Within r2SCAN+rVV10, InS2Y4 (No. 63) is found to have a nearest neighbours (Y–S) of 2.69 Å and a nearest neighbours (Y–In) of 3.08 Å.
the Al0.0625Ga0.9375N/Al0.375Ga0.625N heterojunction on a (0001) GaN substrate was studied in HSE06 + SOC (remark: this method failed a lab check: barrier for holes), where its hole barrier from the first layer into the second equals 0.191 eV.
Within r²SCAN, ordered Hf0.5Zr0.5O2 (No. 4) is found to have a specific heat at 300 K of 0.343 J/(g K).
Nb2O9Sr4 (No. 176) was studied in r²SCAN, where its static dielectric constant equals 18.
AsCu2O7V (No. 8) was studied in r²SCAN, where its electron mass (at 11° from the normal to the bc plane) equals 4.8 m_e and its electron mass (at 11° from c) equals 6.0 m_e.
BaFeO6PtRh (No. 149) (temperature: 300) was studied in Boltzmann equation in PET-OMat, on a structure that the potential relaxed and DFT didn't, where its mean lattice thermal conductivity at 300 K by the Boltzmann equation in a learned potential equals 3.41 W/(m K), its lattice thermal conductivity in its best direction at 300 K by the Boltzmann equation in a learned potential equals 4.50 W/(m K), its lattice thermal conductivity in its worst direction at 300 K by the Boltzmann equation in a learned potential equals 1.23 W/(m K), its ratio of the best direction's lattice thermal conductivity to the worst's at 300 K by the Boltzmann equation in a learned potential equals 3.64, its mean lattice thermal conductivity with one isotope of each element at 300 K by the Boltzmann equation in a learned potential equals 3.42 W/(m K) and its mean width of the phonons, as a share of their frequency, at 300 K by the Boltzmann equation in a learned potential equals 2.23 %.
Within r²SCAN, AuPdZn4 (No. 12) is found to have an elastic constant (C11) of 177 GPa, an elastic constant (C12) of 126 GPa, an elastic constant (C13) of 99.5 GPa, an elastic constant (C22) of 131 GPa, an elastic constant (C23) of 125 GPa and an elastic constant (C33) of 151 GPa.
Ba4Zr3TiO12 (I4mm) was studied in r²SCAN, where its mean electronic permittivity equals 4.80, its mean polar phonon equals 68 meV and its mean phonon equals 35 meV.